formula	symmetry	theory	result
SrPtRhO$_{6}$	P312	DFT-r2SCAN	average Bader charge of Sr 1.71 e; average Bader charge of Pt 1.81 e; average Bader charge of Rh 1.85 e; average Bader charge of O -0.90 e
CeNbGe$_{3}$	P6$_{3}$/mmc	DFT-r2SCAN	average Bader charge of Ce 1.52 e; average Bader charge of Nb 0.84 e; average Bader charge of Ge -0.79 e